Computed values

With r2SCAN, we obtain for Au6Ge3La2 (P-62m, #189) a position of the reflectivity dip of 480 nm and a reflectivity at the bottom of the spectral dip of 44 %.
Calculations on CuRuSc4 (P4/mmm, #123) with r2SCAN yield a position of the reflectivity dip of 410 nm and a reflectivity at the bottom of the spectral dip of 37 %.